At the r²SCAN with spin–orbit coupling level, orthorhombic Sb3AsS6 (space group #26) shows a SOC-induced valence-band spin splitting of 4 meV, a spin splitting ΔCB of 8 meV and a k-linear conduction-band spin-splitting coefficient of 0.19 eV Å.
At the r²SCAN with spin–orbit coupling level, monoclinic NaLiPtO3 (space group #11) shows a SOC-induced valence-band spin splitting of 0.00 meV, a k-linear spin-splitting coefficient of the valence band of 0.00 eV Å, a spin splitting ΔCB of 0.00 meV and a k-linear conduction-band spin-splitting coefficient of 0.00 eV Å.